Computed values

Within DFT-r2SCAN, BiMgPuO6 (P-31c) is found to have a magnitude of the Pu spin magnetic moment with spin-orbit coupling of 1.09 μ_B.

IrMn2S6 (No. 2) was studied in r2SCAN+rVV10, where its bandgap pressure coefficient αP equals -0.5 meV/GPa, its calculated bandgap volume deformation potential αV equals 0.02 eV, its calculated volume deformation potential of the minimum direct band gap equals 0.02 eV, its fractional change in magnetic moment per fractional change in volume equals 0.24 and its modulus of hydrostatic compression equals 31.9 GPa.

Within DFT-r2SCAN, Hf3ZrC2Sb2 (P3m1) is found to have a Vzz at the Zr nucleus of 2.61 ×10²¹ V/m², a ηQ(Zr) of 0.00, an abs(CQ) for Zr of 11.1 MHz and a highest Zr NQR frequency of 3.34 MHz.

ZrTl2RbI8 (No. 2) was studied in r2SCAN+rVV10, where its formation energy equals -1.0 eV/atom.

Within BEEF-vdW, SnAl2ZnN4 (No. 121) is found to have a softest optical mode frequency at q = 0 (negative if unstable) of 161.6 cm^-1.

Cu2MnSiSe4 (I-42m) (+1.6% biaxial strain in the (001) plane) was studied in DFT-PBEsol, where its atomic volume equals 21 Å³ per atom.

ZnKP (No. 194) was studied in PBEsol, with HSE06's band energies, where its acoustic phonon contribution to electron resistivity (to the nearest 5%) equals 0.00 %, its τm (electrons) equals 51 fs, its electron mobility along the highest-mobility axis (full matrix elements) equals 480 cm² V⁻¹ s⁻¹, its absolute value of the Seebeck coefficient S at n = 10¹⁸ cm⁻³ (n-type, same model) equals 270 μV K⁻¹, its HSE06 electron DOS effective mass equals 0.20 m₀ and its basal-plane electron mobility (tetragonal, trigonal or hexagonal crystal) equals 480 cm² V⁻¹ s⁻¹.

Within r2SCAN+U, AgPuO4 (C2/m) is found to have a Drude plasma energy ħΩ_p of 1.14 eV, a Fermi-surface rms average of vF of 2.22 ×10⁵ m/s, an interconnect figure of merit ρλ of 89.2 ×10⁻¹⁶ Ω m², a lowest free-carrier plasma energy of 0.65 eV, a max. plasma freq. of 1.61 eV and a ρ × λ (best axis) of 51.3 ×10⁻¹⁶ Ω m².

Within r2SCAN+rVV10 shifted to the HSE06 gap, HgRb2SeBr6 (No. 139) is found to have a long-wavelength refractive index of 2.43, a clamped-ion dielectric permittivity ε(∞) of 5.92, a refractive index n (λ = 589 nm) of 3.03, a long-wavelength Δn of 0.124, a Δn at 589 nm of 0.690 and a lowest photon energy with direct absorption coefficient α_dir ≥ 1 μm⁻¹ of 1.87 eV.

Within r2SCAN with HSE06 band edges, zirconium replacing yttrium (Zr_Y) in Y2SrSi3O10 (No. 2) (site 2i at 0.34 0.24 0.69) is found to have a trap level Et − Ev (+1/0) of 5.49 eV, a trap depth Ec − Et (+1/0) of 1.33 eV, a trap level Et − Ev (0/-1) of 6.25 eV, a trap depth Ec − Et (0/-1) of 0.56 eV, a trap level Et − Ev (-1/-2) of 6.35 eV and a trap depth Ec − Et (-1/-2) of 0.46 eV.

Within r2SCAN with HSE06 band edges, an antimony self-interstitial (Sb_i) in alpha-silver antimony sulfide (No. 15) (remark: further charges may be stable) is found to have a no-phonon line energy for hole trapping by the defect in charge state 0 of 1.16 eV, a lattice reorganization energy λ (h⁺ capture, initial q = 0) of 0.44 eV, a mean energy of the phonons coupled to hole capture by a centre of charge 0 of 11 meV, a HR factor S, lower limit (h⁺ capture, charge state 0) of 39.5, a classical nonradiative hole-trapping barrier (defect charge 0 before capture) of 0.30 eV and a vertical emission energy for radiative hole capture by the 0 state of 0.73 eV.

InLa2N (No. 63) was studied in DFT-r2SCAN, where its Vzz at the In nucleus equals 9.61 ×10²¹ V/m², its ηQ(In) equals 0.62, its abs(CQ) for In equals 179 MHz, its highest In NQR frequency equals 29.0 MHz, its Vzz at the N nucleus equals -1.22 ×10²¹ V/m² and its ηQ(N) equals 0.32.

a Zn3P2 (001) (P42/nmc)/CdS (100) (F-43m) stack was studied in r2SCAN+rVV10, where its work of separation equals 1.50 J/m^2, its minimum interfacial distance equals 2.29 Å and its interfacial dipole shift equals -1.75 eV.

Ni2SrAs4 (No. 139) was studied in DFT-r2SCAN, where its shear modulus μ equals 25 GPa and its Young's modulus (Y) equals 67 GPa.

Cadmium replacing gallium (Cd_Ga) in Ga3Sr3Si2SbO14 (No. 150) (1 in 6) was studied in r2SCAN+rVV10, where its substitution energy E_sub equals 4.7 eV.

Within DFT-r2SCAN, the (110) surface of NbRuO4 (No. 14) is found to have a surface energy per unit area of 1.3 J/m^2.